Simulation summary

When SnSbSe3 (P21/m) is calculated with r²SCAN+rVV10, the Cv (T = 50 K) is 63.5 J/(mol K), the Cv (T = 100 K) is 101.5 J/(mol K), the Cv (T = 200 K) is 118.0 J/(mol K), the Cv (T = 298 K) is 121.5 J/(mol K), the Cv (T = 600 K) is 124.0 J/(mol K) and the Cv (T = 1000 K) is 124.5 J/(mol K).

We ran r²SCAN on TlSe-type KInS2 (I4/mcm) and found that its Cv (T = 50 K) is 33.6 J/(mol K), its Cv (T = 100 K) is 63.2 J/(mol K), its Cv (T = 200 K) is 86.4 J/(mol K), its Cv (T = 298 K) is 93.2 J/(mol K), its Cv (T = 600 K) is 98.0 J/(mol K) and its Cv (T = 1000 K) is 99.2 J/(mol K).

We ran r²SCAN+rVV10 on AmOBr (P4/nmm) and found that its Cv (T = 50 K) is 27.0 J/(mol K), its Cv (T = 100 K) is 45.6 J/(mol K), its Cv (T = 200 K) is 61.8 J/(mol K), its Cv (T = 298 K) is 67.8 J/(mol K), its Cv (T = 600 K) is 72.9 J/(mol K) and its Cv (T = 1000 K) is 74.1 J/(mol K).

We ran r²SCAN+rVV10 on BSF (P21/m) and found that its Cv (T = 50 K) is 9.6 J/(mol K), its Cv (T = 100 K) is 21.6 J/(mol K), its Cv (T = 200 K) is 40.8 J/(mol K), its Cv (T = 298 K) is 51.9 J/(mol K), its Cv (T = 600 K) is 66.0 J/(mol K) and its Cv (T = 1000 K) is 71.1 J/(mol K).

When tetragonal ZrGeO4 (I41/a) is calculated with r²SCAN, the Cv (T = 50 K) is 9.0 J/(mol K), the Cv (T = 100 K) is 36.0 J/(mol K), the Cv (T = 200 K) is 80.4 J/(mol K), the Cv (T = 298 K) is 106.8 J/(mol K), the Cv (T = 600 K) is 135.6 J/(mol K) and the Cv (T = 1000 K) is 144.0 J/(mol K).

When monoclinic Eu(CH3ON)2(HCO2)3 (C2) is calculated with r²SCAN, the Cv (T = 50 K) is 85 J/(mol K), the Cv (T = 100 K) is 180 J/(mol K), the Cv (T = 200 K) is 258 J/(mol K), the Cv (T = 298 K) is 305 J/(mol K), the Cv (T = 600 K) is 420 J/(mol K) and the Cv (T = 1000 K) is 503 J/(mol K).

When cubic Ni2TiIn (Fm-3m) is calculated with r²SCAN, the Cv (T = 50 K) is 28.8 J/(mol K), the Cv (T = 100 K) is 64.4 J/(mol K), the Cv (T = 200 K) is 88.4 J/(mol K), the Cv (T = 298 K) is 94.4 J/(mol K), the Cv (T = 600 K) is 98.4 J/(mol K) and the Cv (T = 1000 K) is 99.2 J/(mol K).

When CsTiBr3 (C2/m) is calculated with r²SCAN+U+rVV10, the Cv (T = 50 K) is 67.5 J/(mol K), the Cv (T = 100 K) is 99.5 J/(mol K), the Cv (T = 200 K) is 117.0 J/(mol K), the Cv (T = 298 K) is 121.0 J/(mol K), the Cv (T = 600 K) is 124.0 J/(mol K) and the Cv (T = 1000 K) is 124.5 J/(mol K).